Hf3GeN (No. 63)
functional: DFT-r2SCAN
resistivity times mean free path along worst axis: 32.1 ×10⁻¹⁶ Ω m²

HfSb2 (No. 129), +6.75% shear strain between [110] and [001]
functional: r2SCAN+rVV10+SOC
calculated band gap: 0.00 eV

Ba2Rh3PdSb4 (No. 115), neutral antimony vacancy (site 3 of 3), 30-atom cell
functional: DFT-HSE06
density of states within about 0.4 eV of the Fermi level: 0.407 states/eV per atom

Mg4TeSe3 (No. 160), selenium vacancy, site 3a at 0 0 0.55, in the growth that favours it most
functional: r2SCAN+rVV10 with HSE06 band edges
remark: further charges may be stable
formation energy with Fermi level at valence band top (charge +2): -0.42 eV
formation energy with Fermi level at valence band top (charge +1): 0.74 eV
formation energy with Fermi level at valence band top (charge 0): 1.71 eV
formation energy with Fermi level at valence band top (charge -1): 4.25 eV
formation energy with Fermi level at valence band top (charge -2): 7.42 eV